Calculated properties

Q: What does r²SCAN+rVV10 give for orthorhombic GdTeBr (Pmmn)?
A: The a-axis hole mass m$_h$,a is 0.29 m0, the hole effective mass along b is 0.68 m0 and the effective hole mass along the crystallographic c axis is 17 m0.